Calculated properties

Q: What does evGW0@r2SCAN give for ordered Ga0.8Al0.2As0.4Sb0.6 [Imm2]?
A: The theoretical smallest direct gap is 1.064 eV.